Computed values

r2SCAN predicts that CaZrNbIr2 (I-4m2) has a number of electrons in occupied 4d states per Zr atom of 3.1, a normalized first moment of the occupied Zr 4d projected density of states about E_F of -2.54 eV, a number of electrons in occupied 4d states per Nb atom of 4.3, a normalized first moment of the occupied Nb 4d projected density of states about E_F of -2.36 eV, a number of electrons in occupied 5d states per Ir atom of 8.0 and a normalized first moment of the occupied Ir 5d projected density of states about E_F of -3.20 eV.

r2SCAN+rVV10 predicts that Ti2O(10-10) (P-3m1) on Cu2HgSiSe4(010) (Pmn2_1) has a minimum atom–atom distance between film and substrate of 2.40 Å and an interface dipole Δ of -0.674 eV.

r2SCAN predicts that Zn3Cu2Ti (P4/mmm) has a bare intraband plasma frequency ħω_p of 5.50 eV, a minimum principal-axis bare plasma energy ħω_p,min of 3.86 eV, a lowest plasmon energy of 14.34 eV, a plasmonic figure of merit −ε′/ε″ at 633 nm of 0.42, a fraction of incident sunlight absorbed by an opaque specimen of 34 % and a VLT (10 nm film) of 32 %.

r2SCAN+rVV10 predicts that CdCu2GeTe2Se2 (C2) (at 300 K) has a κ_L along a of 3.6 W m-1 K-1, a b-direction phonon thermal conductivity k_ph of 3.8 W m-1 K-1 and a c-axis lattice thermal conductivity of 4.0 W m-1 K-1.

r2SCAN gives Cu4SrSi2 (Cmmm) an ε_2^inter(0.5 eV) of 27, an ε_2^inter(0.75 eV) of 14, an ε_2^inter(1 eV) of 18, an ε_2^inter(1.25 eV) of 12, an ε_2^inter(1.5 eV) of 12 and an ε_2^inter(2 eV) of 9.7.

PBEsol predicts that the (110) facet of Mn2NbHf (Fm-3m) (6.5 Å film) has a D(E) averaged from about 0.2 eV below to about 0.2 eV above E_F of 1.055 states/eV per atom, a spin polarization near the Fermi level of -40.29 % and a largest on-site spin moment of 1.940 μB.

r2SCAN with HSE06's shift predicts that amorphous Sn–Ge–Te–S (5 at.% Sn, 12 at.% Ge, 38 at.% Te and 45 at.% S) (remark: a learned potential made the glass) has a RI at 1550 nm of 3.014.

r2SCAN predicts that LiPtIO6 (P-31c) has a hull distance of 19 meV atom⁻¹, a cohesive energy E_c of 3.59 eV per atom, a ρ_calc of 6.68 g/cm^3 and a formation energy per atom including spin-orbit coupling of -0.749 eV per atom.

HSE06 with spin–orbit coupling gives free carriers (electrons) in MoSb2O6 (P-1) a thermoelectric power (TEP) at 900 K with doping of 1e+18 per cubic centimetre of -661 uV/K, a thermoelectric power (TEP) at 900 K with doping of 1e+19 per cubic centimetre of -463 uV/K, a thermoelectric power (TEP) at 900 K with doping of 1e+20 per cubic centimetre of -264 uV/K and a thermoelectric power (TEP) at 900 K with doping of 1e+21 per cubic centimetre of -72 uV/K.

r2SCAN+rVV10 shifted to the HSE06 gap gives GaCdCl4 (P-1) a RI at 589 nm (vibration direction 13° from b) of 1.86, a refractive index at 589 nm in a direction 18° from the a axis of 1.87 and a refractive index at 589 nm approximately along c* of 2.00.

r2SCAN gives the 119Sn Mössbauer spectrum of Sn2Ca6NH (Fm-3m) an isomeric shift of Sn referred to CaSnO3 or SnO2 of 1.69 mm/s and a Sn quadrupole splitting of 0.00 mm/s.

r2SCAN+rVV10 predicts that the Mo(110)/monolayer SnS2 junction (remark: the sheet didn't stay whole) has an unrelaxed interfacial cleavage energy of 7.712 J m⁻², an interlayer spacing at the contact of 1.686 Å, a work function Φ of the contact of 4.574 eV and a change in vacuum level upon adsorption of the 2D material of 1.341 eV.

r2SCAN with spin–orbit coupling predicts that antimony oxybromide (C2/m) has a valence-band spin splitting of 0.00 meV, an α (VB spin splitting) of 0.00 eV Å, an energy separation of the spin-split conduction bands of 0.00 meV and a conduction-band spin-splitting coefficient α of 0.00 eV Å.

r2SCAN+rVV10 predicts that a neutral missing germanium atom in PbGe2Br6 (R-3m) (36-atom cell) (remark: doubtful: the cells may differ in a second way, such as a distortion that only some of them made, so their differences needn't come from the stated change) has an average nearest-neighbor outward relaxation at the defect site of 0.048 Å and a displacement d_max of the most displaced host atom of 0.278 Å.

r2SCAN+rVV10 gives Al(111) (Fm-3m) on Zr(0001) (P6_3/mmc) a work of separation W_sep of 3.22 J m⁻², a minimum atom–atom distance between film and substrate of 2.72 Å and a work function of Al minus that of Zr of -0.294 eV.

r2SCAN gives Hf2ON2 (P1) a hull distance of 1 meV atom⁻¹, a cohesive energy E_c of 7.50 eV per atom, a ρ_calc of 10.5 g/cm^3 and a formation energy per atom including spin-orbit coupling of -2.463 eV per atom.

r2SCAN+rVV10 predicts that Ag5La4Sb7 (I-42m) has a plasma energy of 3.35 eV, an rms band velocity at the Fermi level of 8.87 ×10⁵ m/s, a resistivity–mean free path product (ρλ) of 43.4 ×10⁻¹⁶ Ω m², a lowest plasma frequency ω_p of 0.60 eV, a maximum plasma frequency of 4.08 eV and a ρλ along the most favorable axis of 29.6 ×10⁻¹⁶ Ω m².

HSE06 predicts that Cd2MnPuO6 (R-3) has a max abs(m) in Pu atomic spheres of 3.56 μB and a max abs(m) in Mn atomic spheres of 2.75 μB.

PBEsol gives orthorhombic lanthanum gallate (Pnma) (+1.5% shear strain between [001] and [010]) a lowest zone-center optical phonon frequency (negative if imaginary) of 74.90 1/cm.

r2SCAN gives SnCaF6 (R-3) a hull distance of 0.0 meV atom⁻¹, a cohesive energy E_c of 4.65 eV per atom, a ρ_calc of 3.31 g/cm^3 and a formation energy per atom including spin-orbit coupling of -3.317 eV per atom.

PET-OMAD-S+D3(BJ) (machine-learned potential) gives Zn3Hg2SeTe4 (R3m) (remark: without LO-TO splitting) a highest phonon wavenumber at q = 0 (without LO–TO splitting) of 202 1/cm.

r2SCAN predicts that Ti2Ta3Mo4 (P-3m1) has a ΔH_f of -0.12 eV per atom.

r2SCAN predicts that the (10-10) facet of D019 AlZr3 has a surface energy of 1.86 J m⁻².

r2SCAN gives Pt12Pd3Mo (P4/mmm) an asymmetry parameter η of the Mo EFG tensor of 0.00.